According to r2SCAN meta-GGA, rhombohedral Mg₂Pb₅Se₂Te₅ (R3m) (remark: doubtful: the gap is so narrow that the bands may be inverted) has a hole mass (harmonic mean over directions) of 0.938 m_e.